Calculated properties

When TaCoGe (P63mc, #186) is calculated with HSE12s+SOC (remark: doubtful: the average over energy may be far from the value at the Fermi level itself, and can even change the other way), the density of states within about 0.2 eV of the Fermi energy is 0.220 states/eV per atom.
We ran HSE06 on a Pt5Ni(010) slab (Cmmm, #65) (17.4 Å film) and found that its density of states within about 0.2 eV of the Fermi energy is 0.583 states/eV per atom, its spin polarization P close to the Fermi level is 1.36 % and its maximum site-projected spin moment is 1.533 Bohr magnetons.